With DFT (r2SCAN), we obtain for tetragonal GeSe2 in P4_12_12 a volume of the unit cell (Z = 4) of 334.7 Å³.
Calculations on Nd2InGe2 in P4/mbm with DFT (r2SCAN) yield a unit-cell volume (Z = 2) of 248.1 Å³.
With DFT (PBEsol), we obtain for body-centered cubic Nb a cell volume (2 atoms) of 34.91 Å³.
Calculations on cubic TiMg in Pm-3m with DFT (r2SCAN) yield a unit cell volume (2 atoms) of 37.44 Å³.
With DFT-LDA, we obtain for orthorhombic ReFe3Ge8 in C222 a unit-cell volume of 335.8 Å³, a number of formula units Z of 2 and a volume per atom of 13.99 Å³.
With optB88-vdW, we obtain for matlockite-type BaFI in P4/nmm a conventional cell volume (6 atoms) of 175.3 Å³ and a volume per atom of 29.22 Å³.
Calculations on monoclinic C6H6N2O5 in P2_1/c with rVV10 yield a unit-cell volume of 748.9 Å³ and a number of formula units Z of 4.
With DFT (r2SCAN), we obtain for monoclinic Ti3Ta2NbC6 in C2/m a unit cell volume (24 atoms) of 256.1 Å³ and a volume per atom of 10.67 Å³.
With r2SCANh, we obtain for BiNb7B8O32 in I-42m a volume of the conventional unit cell (Z = 2) of 857.3 Å³.
Calculations on monoclinic ordered NbAs1.5P0.5 in Cm with r2SCAN+D3(BJ) yield a conventional cell volume of 209.1 Å³ and a number of atoms in the cell of 12.
With DFT (r2SCAN), we obtain for Rb2B3C13 in P6/mmm a unit-cell volume (36 atoms) of 513.4 Å³.
With r2SCAN+rVV10, we obtain for trigonal CsRaBaPt in P3m1 a volume of the conventional unit cell (4 atoms) of 228.2 Å³ and a volume per atom of 57.05 Å³.